Sn2PbO6 [P42/mnm, No. 136] by DD-r2SCANH with spin-orbit coupling => calculated band gap 2.3 eV
Pt2Te [P63/mmc, No. 194] by HSE06 => calculated band gap 0.0 eV
pyrochlore Mn2Y2O7 by r2SCAN+U => calculated band gap 1.7 eV
Pu3CdK2O12 [P2/c, No. 13] by HSE06 => calculated band gap 2.7 eV
AlThSbO6 [P312] by HSE06 => calculated band gap 5.8 eV
Bi3Au6Te2Se [Cm, No. 8] by PBEsol => calculated band gap 0.0 eV
C6H4Br2O2S [Pc, No. 7], +2% biaxial strain in the (001) plane, other dimensions held by DD-r2SCANH => calculated band gap 5.7 eV
(001)-oriented Nb2Hf2C3 surface [C2/m, No. 12], 5.3 Å film by HSE06 => calculated band gap 0.0 eV
ZnAuMg2Ba [I4mm, No. 107] by HISS => calculated band gap 0.0 eV
BaP [P-62m, No. 189] by HSE06 => calculated band gap 1.3 eV
WMoS3Se [C2/m], sheet, 2 layers by HSE06+D3(BJ) => calculated band gap 1.8 eV
UTl2NaCl6 [C2/m, No. 12] by HSE06 => calculated band gap 2.1 eV